* HfZrVTeSe$_{5}$ [P1]: rVV10 (remark: another spin order may be lower) net magnetisation 1.22 μB per formula unit
* K$_{4}$TiO$_{4}$ [P-43m]: DFT-HSE06 magnetic moment per formula unit 0.00 μB
* Co$_{3}$Au$_{3}$Sn$_{2}$ [Pmm2]: DFT-PBE (remark: another spin order may be lower) magnetic moment per formula unit 4.16 μB
* Mg2MnO4 [Pbam]: DFT-r2SCAN (remark: another spin order may be lower) total magnetic moment 3.00 μB per formula unit
* G-phase Hf$_{6}$Ni$_{16}$Si$_{7}$: DFT-r2SCAN magnetic moment 0.00 μB per formula unit
* Ca5Bi3O12 [P-62m]: DFT-r2SCAN magnetic moment 0.00 μB per formula unit
* NbMn8Ni3 [P3m1]: DFT-PBEsol (remark: another spin order may be lower) magnetic moment 0.90 μB per formula unit
* Al3CeFe2 [P6/mmm, No. 191]: DFT-PBEsol (remark: not the ground state) magnetic moment 3.03 μB per formula unit
* LiCuS [R-3m]: DFT-HSE06 net moment per formula unit 0.00 μB
* TaVC [P3m1]: DFT-r2SCAN magnetic moment 0.00 μB per formula unit
* beta-MnO2 [P42/mnm]: r²SCAN+SOC total spin moment 0.00 μB per formula unit
* Na$_{5}$LiSb$_{2}$ [Pmmn]: DFT-r2SCAN total magnetic moment 0.00 μB/formula unit
* Li$_{2}$MnF$_{5}$ [C2/c]: r²SCAN+U net magnetic moment 0.00 μB per formula unit
* Mg$_{2}$P$_{2}$Se$_{6}$ [P-31m]: r²SCAN+rVV10 net magnetic moment 0.00 μB per formula unit
* Ca$_{2}$IrGaO$_{6}$ [C2/m]: OFR2 (remark: other calculations of this phase find no net moment) magnetic moment 1.87 μB/formula unit
* Na$_{4}$LiCe$_{3}$S$_{8}$ [R-3m]: DFT-r2SCAN total spin moment 1.00 μB per formula unit
* Hf$_{3}$Zr$_{6}$N [Cmc2$_{1}$]: DFT-r2SCAN magnetic moment 0.00 μB per formula unit
* NiB$_{4}$N$_{4}$ [Pmm2]: DFT-r2SCAN (remark: the magnetic order is undecided) net magnetic moment 0.49 μB/formula unit
* M-type hexaferrite SrFe$_{12}$O$_{19}$: r²SCAN+U net moment per formula unit 20.00 μB
* SrMn2P4 [Fddd]: DFT-PBE magnetic moment per formula unit 0.32 μB
* SrAg$_{15}$ZnGa$_{8}$Al$_{7}$Se$_{32}$ [P-4]: HSEsol net magnetic moment 0.00 μB per formula unit
* FeRhCo$_{4}$ [Amm2]: vdW-DF-C09 (remark: another spin order may be lower) total magnetic moment 8.93 μB/formula unit
* ScNb$_{2}$C$_{2}$ [R-3m]: DFT-PBEsol magnetic moment 0.00 μB per formula unit
* FeTi$_{2}$O$_{2}$(PO$_{4}$)$_{2}$ [P2$_{1}$/c]: r²SCAN+U (remark: the magnetic order is undecided) total spin moment 4.00 μB/formula unit